First-principles data

Within r²SCAN + SOC, rhombohedral As3CsO12Sn2 in R-3c, #167 is found to have a spin-splitting energy ΔE (VB) of 0.00 meV, a valence-band spin-splitting constant of 0.00 eV Å, a spin-splitting energy ΔE (CB) of 0.00 meV and a SOC-induced spin-splitting parameter α (conduction band) of 0.00 eV Å.

triclinic C13H17N7O in P-1, #2 was studied in r²SCAN + SOC, where its spin-splitting energy ΔE (VB) equals 0.00 meV, its valence-band spin-splitting constant equals 0.00 eV Å, its spin-splitting energy ΔE (CB) equals 0.00 meV and its SOC-induced spin-splitting parameter α (conduction band) equals 0.00 eV Å.

tetragonal CdClO15Tl4V5 in P4, #75 was studied in r²SCAN + SOC, where its spin-splitting energy ΔE (VB) equals 3 meV and its spin-splitting energy ΔE (CB) equals 0.00 meV.

tetragonal HfO4Sr2 in P4_2/ncm, #138 was studied in r²SCAN + SOC, where its spin-splitting energy ΔE (VB) equals 0.00 meV, its valence-band spin-splitting constant equals 0.00 eV Å, its spin-splitting energy ΔE (CB) equals 0.00 meV and its SOC-induced spin-splitting parameter α (conduction band) equals 0.00 eV Å.